r²SCAN + spin-orbit coupling predicts that p-type carriers in Rb$_{2}$PbO$_{3}$ [No. 36] (remark: The holes are so heavy that they may hop rather than move in bands, which the calculation assumes) has a Seebeck coefficient at 900 K (doping 1e+18 per cm³) of 872 μV/K, a Seebeck coefficient at 900 K (doping 1e+19 per cm³) of 674 μV/K, a Seebeck coefficient at 900 K (doping 1e+20 per cm³) of 475 μV/K and a Seebeck coefficient at 900 K (doping 1e+21 per cm³) of 276 μV/K.
r²SCAN+rVV10 predicts that Tm$_{2}$(C$_{2}$O$_{4}$)$_{3}$·6H$_{2}$O [No. 2] has an electrons per atom (filled shells, O 2p) of 4.8 and a band centre from the valence band top (filled shells, O 2p) of -3.38 eV.
r²SCAN predicts that WC-type VN [No. 187] has a phonon energy below which half of the resistivity at 77 K lies of 20 meV.
r²SCAN+U gives BaNd$_{2}$NiO$_{5}$ [No. 71] a rms displacement along one axis at 298 K (Ba) of 0.119 Å, a rms displacement along one axis at 298 K (Nd) of 0.063 Å, a rms displacement along one axis at 298 K (Ni) of 0.079 Å and a rms displacement along one axis at 298 K (O) of 0.095 Å.
PET-MAD-S 1.6 (machine-learned potential) gives ZnAl$_{2}$SnN$_{4}$ [No. 121] (remark: without LO-TO splitting) a highest zone-center phonon of 694 cm-1.
r²SCAN predicts that Sc$_{4}$RuCu$_{2}$Al [No. 166] (remark: metallic, and in good metals electrons carry most of the heat) has a bulk over shear modulus of 2.18, a longitudinal sound speed of 5.64 km/s, a transverse sound speed of 3.01 km/s, a mean sound speed of 3.36 km/s, a Debye temperature of 386 K and a minimum lattice thermal conductivity of 0.96 W/(m K).
r²SCAN+rVV10 predicts that C$_{9}$H$_{8}$Cl$_{2}$O [No. 14] has a theoretical band gap of 3.0 eV.
r²SCAN gives Sr$_{2}$Np$_{2}$N$_{5}$ [No. 46] an electron mass (along a) of 5.7 m_e and an electron mass (along c) of 6.3 m_e.
r²SCAN+rVV10 gives BaPdAuBi2 [P21/m] an electrons per atom (filled shells, Ba 5p) of 6.0, a band centre from the Fermi level (filled shells, Ba 5p) of -13.84 eV, an electrons per atom (filled shells, Pd 4d) of 9.4, a band centre from the Fermi level (filled shells, Pd 4d) of -2.82 eV, an electrons per atom (filled shells, Au 5d) of 9.7 and a band centre from the Fermi level (filled shells, Au 5d) of -4.71 eV.
HSE predicts that a HgCd$_{7}$Te$_{8}$(110) slab [No. 216] (top layer Cd$_{4}$Te$_{4}$, then HgCd$_{3}$Te$_{4}$, from the bulk band edges) has a surface ionization energy of 5.7 eV.
r²SCAN predicts that YAlGe [No. 63] has a resistivity times mean free path along worst axis of 30.0 ×10⁻¹⁶ Ω m².
mBEEF gives PbGe$_{2}$C [No. 156] (on the lattice of SnGe2C) a theoretical band gap of 0.0 eV.